DFT results

When C1 Sc5 Se2 [Pbam, no. 55] is calculated with r2SCAN meta-GGA, the EFG tensor eigenvalue V_zz for C is 0.40 ×10²¹ V/m², the η_Q(C) is 0.14, the EFG tensor eigenvalue V_zz for Se is -7.43 ×10²¹ V/m² and the η_Q(Se) is 0.71.
We ran r2SCAN meta-GGA on Ba1 P2 Pt3 [C2/m, no. 12] and found that its EFG tensor eigenvalue V_zz for Ba is -2.40 ×10²¹ V/m², its η_Q(Ba) is 0.42, its magnitude of e²qQ/h at the Ba site is 13.7 MHz, its highest ν_NQR(Ba) is 7.03 MHz, its EFG tensor eigenvalue V_zz for P is 5.62 ×10²¹ V/m² and its η_Q(P) is 0.85.
We ran r2SCAN meta-GGA on Bi2PtIrO8 [P2/m] and found that its EFG tensor eigenvalue V_zz for Bi is 9.71 ×10²¹ V/m², its η_Q(Bi) is 0.63, its magnitude of e²qQ/h at the Bi site is 99.0 MHz and its highest ν_NQR(Bi) is 16.0 MHz.
We ran r2SCAN+U on Ca1 Cu3 Ga2 O12 Ta2 [Pn-3, no. 201] and found that its EFG tensor eigenvalue V_zz for Ca is 0.00 ×10²¹ V/m², its EFG tensor eigenvalue V_zz for Cu is -11.0 ×10²¹ V/m², its η_Q(Cu) is 0.17, its magnitude of e²qQ/h at the Cu site is 58.8 MHz, its highest ν_NQR(Cu) is 29.5 MHz and its EFG tensor eigenvalue V_zz for Ga is -0.49 ×10²¹ V/m².
We ran r2SCAN+rVV10 on Cl6 Pt1 S2 [P-1, no. 2] and found that its EFG tensor eigenvalue V_zz for S is -29.2 ×10²¹ V/m², its η_Q(S) is 0.37, its magnitude of e²qQ/h at the S site is 49.1 MHz and its highest ν_NQR(S) is 25.1 MHz.
When Hg3 K2 S8 Ta2 [C2, no. 5] is calculated with r2SCAN+rVV10, the EFG tensor eigenvalue V_zz for K is 0.98 ×10²¹ V/m², the η_Q(K) is 0.67, the magnitude of e²qQ/h at the K site is 1.42 MHz, the highest ν_NQR(K) is 0.763 MHz, the EFG tensor eigenvalue V_zz for Ta is 4.09 ×10²¹ V/m² and the η_Q(Ta) is 0.72.
We ran r2SCAN meta-GGA on Ba1 Ca2 Ni1 Sr1 [P4/mmm, no. 123] and found that its EFG tensor eigenvalue V_zz for Ba is -4.62 ×10²¹ V/m², its η_Q(Ba) is 0.00, its magnitude of e²qQ/h at the Ba site is 26.4 MHz, its highest ν_NQR(Ba) is 13.2 MHz, its EFG tensor eigenvalue V_zz for Sr is -1.22 ×10²¹ V/m² and its η_Q(Sr) is 0.00.
When Al1 Ca1 Pd2 [Pmmn, no. 59] is calculated with r2SCAN meta-GGA, the EFG tensor eigenvalue V_zz for Ca is -2.94 ×10²¹ V/m², the η_Q(Ca) is 0.50, the magnitude of e²qQ/h at the Ca site is 2.90 MHz, the highest ν_NQR(Ca) is 0.606 MHz, the EFG tensor eigenvalue V_zz for Pd is 8.02 ×10²¹ V/m² and the η_Q(Pd) is 0.59.